Computed values

ScOCl (scandium oxide chloride) (space group Pmmn), holes by HSE06 + spin-orbit coupling => Seebeck coefficient at 900 K (doping 1e+18 per cm³) 856 μV/K, Seebeck coefficient at 900 K (doping 1e+19 per cm³) 658 μV/K, Seebeck coefficient at 900 K (doping 1e+20 per cm³) 460 μV/K, Seebeck coefficient at 900 K (doping 1e+21 per cm³) 266 μV/K
Cd<sub>3</sub>ZnTe<sub>4</sub> (space group I-42m), holes by r²SCAN + spin-orbit coupling => Seebeck coefficient at 900 K (doping 1e+18 per cm³) 618 μV/K, Seebeck coefficient at 900 K (doping 1e+19 per cm³) 424 μV/K, Seebeck coefficient at 900 K (doping 1e+20 per cm³) 234 μV/K, Seebeck coefficient at 900 K (doping 1e+21 per cm³) 92 μV/K
LaMg<sub>3</sub>Bi<sub>3</sub> (space group R-3), mobile electrons by HSE06 + spin-orbit coupling => Seebeck coefficient at 900 K (doping 1e+18 per cm³) 61 μV/K, Seebeck coefficient at 900 K (doping 1e+19 per cm³) -136 μV/K, Seebeck coefficient at 900 K (doping 1e+20 per cm³) -307 μV/K, Seebeck coefficient at 900 K (doping 1e+21 per cm³) -125 μV/K
Al<sub>5</sub>C<sub>3</sub>N (space group P6<sub>3</sub>mc), holes by HSE06 + spin-orbit coupling => Seebeck coefficient at 900 K (doping 1e+18 per cm³) 749 μV/K, Seebeck coefficient at 900 K (doping 1e+19 per cm³) 551 μV/K, Seebeck coefficient at 900 K (doping 1e+20 per cm³) 352 μV/K, Seebeck coefficient at 900 K (doping 1e+21 per cm³) 151 μV/K
Hg2GeO4 (space group Fddd), electrons by HSE06 + spin-orbit coupling => Seebeck coefficient at 900 K (doping 1e+18 per cm³) -522 μV/K, Seebeck coefficient at 900 K (doping 1e+19 per cm³) -326 μV/K, Seebeck coefficient at 900 K (doping 1e+20 per cm³) -146 μV/K
CdZnSn2Sb4 (space group I-4), holes by r²SCAN + spin-orbit coupling (remark: The undoped crystal's own electrons and holes change the coefficient by 10 μV/K or more up to 10¹⁹ per cm³ at 300 K, up to 10¹⁹ at 600 K and up to 10²⁰ at 900 K, and the second set's often at heavier doping and lower temperature too. Those values, of which some even have their sign reversed, hang on the gap, and on giving electrons and holes the same relaxation time. r2SCAN usually makes a gap too narrow) => Seebeck coefficient at 900 K (doping 1e+18 per cm³) -81 μV/K, Seebeck coefficient at 900 K (doping 1e+19 per cm³) -23 μV/K, Seebeck coefficient at 900 K (doping 1e+20 per cm³) 158 μV/K
2H-tungsten(IV) selenide (space group P6<sub>3</sub>/mmc), mobile electrons by r²SCAN + spin-orbit coupling (remark: The undoped crystal's own electrons and holes change the coefficient by 10 μV/K or more up to 10¹⁸ per cm³ at 900 K, and the second set's often at heavier doping and lower temperature too. Those values hang on the gap, and on giving electrons and holes the same relaxation time. r2SCAN usually makes a gap too narrow. HSE06 gives these bands a gap of 1.40 eV) => Seebeck coefficient at 900 K (doping 1e+18 per cm³) -654 μV/K, Seebeck coefficient at 900 K (doping 1e+19 per cm³) -521 μV/K, Seebeck coefficient at 900 K (doping 1e+20 per cm³) -326 μV/K, Seebeck coefficient at 900 K (doping 1e+21 per cm³) -149 μV/K
BiIrS (space group P213), electrons by r²SCAN + spin-orbit coupling (remark: The undoped crystal's own electrons and holes change the coefficient by 10 μV/K or more up to 10¹⁸ per cm³ at 600 K and up to 10¹⁹ at 900 K, and the second set's often at heavier doping and lower temperature too. Those values hang on the gap, and on giving electrons and holes the same relaxation time. r2SCAN usually makes a gap too narrow. HSE06 gives these bands a gap of 1.20 eV) => Seebeck coefficient at 900 K (doping 1e+18 per cm³) -40 μV/K, Seebeck coefficient at 900 K (doping 1e+19 per cm³) -469 μV/K, Seebeck coefficient at 900 K (doping 1e+20 per cm³) -358 μV/K, Seebeck coefficient at 900 K (doping 1e+21 per cm³) -182 μV/K
InSiTe<sub>3</sub> (space group C2/m), mobile electrons by r²SCAN + spin-orbit coupling (remark: The undoped crystal's own electrons and holes change the coefficient by 10 μV/K or more up to 10¹⁸ per cm³ at 600 K and up to 10¹⁹ at 900 K, and the second set's often at heavier doping and lower temperature too. Those values hang on the gap, and on giving electrons and holes the same relaxation time. r2SCAN usually makes a gap too narrow. HSE06 gives these bands a gap of 0.91 eV) => Seebeck coefficient at 900 K (doping 1e+18 per cm³) -170 μV/K, Seebeck coefficient at 900 K (doping 1e+19 per cm³) -404 μV/K, Seebeck coefficient at 900 K (doping 1e+20 per cm³) -274 μV/K, Seebeck coefficient at 900 K (doping 1e+21 per cm³) -111 μV/K
Y3WB7 (space group Cmcm), holes by r²SCAN + spin-orbit coupling (remark: The undoped crystal's own electrons and holes change the coefficient by 10 μV/K or more up to 10²¹ per cm³ at 300 K, up to 10²¹ at 600 K and up to 10²¹ at 900 K, and the second set's often at heavier doping and lower temperature too. Those values, of which some even have their sign reversed, hang on the overlap, and on giving electrons and holes the same relaxation time. r2SCAN can close a real gap. HSE06 gives these bands no gap) => Seebeck coefficient at 900 K (doping 1e+18 per cm³) -6 μV/K, Seebeck coefficient at 900 K (doping 1e+19 per cm³) -6 μV/K, Seebeck coefficient at 900 K (doping 1e+20 per cm³) -3 μV/K, Seebeck coefficient at 900 K (doping 1e+21 per cm³) 23 μV/K
PtSe2 (space group R-3m), holes by r²SCAN + spin-orbit coupling (remark: The undoped crystal's own electrons and holes change the coefficient by 10 μV/K or more up to 10¹⁹ per cm³ at 600 K and up to 10²⁰ at 900 K, and the second set's often at heavier doping and lower temperature too. Those values, of which some even have their sign reversed, hang on the gap, and on giving electrons and holes the same relaxation time. r2SCAN usually makes a gap too narrow. HSE06 gives these bands a gap of 0.76 eV) => Seebeck coefficient at 900 K (doping 1e+18 per cm³) -183 μV/K, Seebeck coefficient at 900 K (doping 1e+19 per cm³) -98 μV/K, Seebeck coefficient at 900 K (doping 1e+20 per cm³) 256 μV/K, Seebeck coefficient at 900 K (doping 1e+21 per cm³) 135 μV/K
YWN<sub>3</sub> (space group P2<sub>1</sub>/m), holes by r²SCAN + spin-orbit coupling => Seebeck coefficient at 900 K (doping 1e+18 per cm³) 772 μV/K, Seebeck coefficient at 900 K (doping 1e+19 per cm³) 574 μV/K, Seebeck coefficient at 900 K (doping 1e+20 per cm³) 376 μV/K, Seebeck coefficient at 900 K (doping 1e+21 per cm³) 181 μV/K
SrInTaO<sub>5</sub> (space group C2/c), mobile electrons by HSE06 + spin-orbit coupling => Seebeck coefficient at 900 K (doping 1e+18 per cm³) -544 μV/K, Seebeck coefficient at 900 K (doping 1e+19 per cm³) -348 μV/K, Seebeck coefficient at 900 K (doping 1e+20 per cm³) -165 μV/K
scheelite strontium tungsten oxide, mobile electrons by r²SCAN + spin-orbit coupling => Seebeck coefficient at 900 K (doping 1e+18 per cm³) -825 μV/K, Seebeck coefficient at 900 K (doping 1e+19 per cm³) -626 μV/K, Seebeck coefficient at 900 K (doping 1e+20 per cm³) -428 μV/K, Seebeck coefficient at 900 K (doping 1e+21 per cm³) -233 μV/K
TiNb(PO<sub>4</sub>)<sub>3</sub> (titanium niobium phosphate) (space group R3c), mobile electrons by r²SCAN + spin-orbit coupling (remark: The electrons are so heavy that they may hop rather than move in bands, which the calculation assumes) => Seebeck coefficient at 900 K (doping 1e+18 per cm³) -845 μV/K, Seebeck coefficient at 900 K (doping 1e+19 per cm³) -647 μV/K, Seebeck coefficient at 900 K (doping 1e+20 per cm³) -449 μV/K, Seebeck coefficient at 900 K (doping 1e+21 per cm³) -251 μV/K
Sr<sub>2</sub>AlSiP (space group P2<sub>1</sub>/m), holes by HSE06 + spin-orbit coupling => Seebeck coefficient at 900 K (doping 1e+18 per cm³) 251 μV/K, Seebeck coefficient at 900 K (doping 1e+19 per cm³) 366 μV/K, Seebeck coefficient at 900 K (doping 1e+20 per cm³) 194 μV/K, Seebeck coefficient at 900 K (doping 1e+21 per cm³) 69 μV/K
Hf<sub>2</sub>TeS<sub>6</sub> (space group C2/m), mobile electrons by HSE06 + spin-orbit coupling => Seebeck coefficient at 900 K (doping 1e+18 per cm³) -643 μV/K, Seebeck coefficient at 900 K (doping 1e+19 per cm³) -446 μV/K, Seebeck coefficient at 900 K (doping 1e+20 per cm³) -253 μV/K, Seebeck coefficient at 900 K (doping 1e+21 per cm³) -116 μV/K
BaZnZr2N4 (space group Cmcm), holes by HSE06 + spin-orbit coupling => Seebeck coefficient at 900 K (doping 1e+18 per cm³) 745 μV/K, Seebeck coefficient at 900 K (doping 1e+19 per cm³) 548 μV/K, Seebeck coefficient at 900 K (doping 1e+20 per cm³) 351 μV/K, Seebeck coefficient at 900 K (doping 1e+21 per cm³) 164 μV/K
Ba<sub>2</sub>LaTaO<sub>6</sub> (space group R-3), holes by r²SCAN + spin-orbit coupling => Seebeck coefficient at 900 K (doping 1e+18 per cm³) 891 μV/K, Seebeck coefficient at 900 K (doping 1e+19 per cm³) 693 μV/K, Seebeck coefficient at 900 K (doping 1e+20 per cm³) 495 μV/K, Seebeck coefficient at 900 K (doping 1e+21 per cm³) 297 μV/K
Sc<sub>2</sub>Ti<sub>2</sub>O<sub>7</sub> (space group C2/m), holes by r²SCAN + spin-orbit coupling => Seebeck coefficient at 900 K (doping 1e+18 per cm³) 848 μV/K, Seebeck coefficient at 900 K (doping 1e+19 per cm³) 650 μV/K, Seebeck coefficient at 900 K (doping 1e+20 per cm³) 452 μV/K, Seebeck coefficient at 900 K (doping 1e+21 per cm³) 257 μV/K
In<sub>2</sub>AsP (space group I-42d), holes by HSE06 + spin-orbit coupling => Seebeck coefficient at 900 K (doping 1e+18 per cm³) 622 μV/K, Seebeck coefficient at 900 K (doping 1e+19 per cm³) 452 μV/K, Seebeck coefficient at 900 K (doping 1e+20 per cm³) 264 μV/K, Seebeck coefficient at 900 K (doping 1e+21 per cm³) 114 μV/K
Ba3YB9O18 (space group P63/m), electrons by r²SCAN + spin-orbit coupling => Seebeck coefficient at 900 K (doping 1e+18 per cm³) -547 μV/K, Seebeck coefficient at 900 K (doping 1e+19 per cm³) -350 μV/K, Seebeck coefficient at 900 K (doping 1e+20 per cm³) -161 μV/K
KLiO (space group Cmce), electrons by r²SCAN + spin-orbit coupling => Seebeck coefficient at 900 K (doping 1e+18 per cm³) -542 μV/K, Seebeck coefficient at 900 K (doping 1e+19 per cm³) -346 μV/K, Seebeck coefficient at 900 K (doping 1e+20 per cm³) -162 μV/K
CaMgSi<sub>2</sub>O<sub>6</sub> (calcium magnesium disilicate) (space group C2/c), holes by r²SCAN + spin-orbit coupling (remark: The holes are so heavy that they may hop rather than move in bands, which the calculation assumes) => Seebeck coefficient at 900 K (doping 1e+18 per cm³) 877 μV/K, Seebeck coefficient at 900 K (doping 1e+19 per cm³) 679 μV/K, Seebeck coefficient at 900 K (doping 1e+20 per cm³) 481 μV/K, Seebeck coefficient at 900 K (doping 1e+21 per cm³) 283 μV/K